Calculated properties

Ba2FeS3 (Pnma) by r2SCAN+rVV10 => electron mass (along b) 7.7 m_e, electron mass (along a) 26 m_e, electron mass (along c) 29 m_e
Sc3Se2S (Immm), (011) face, top layer Se, then Sc by r2SCAN => work function 4.40 eV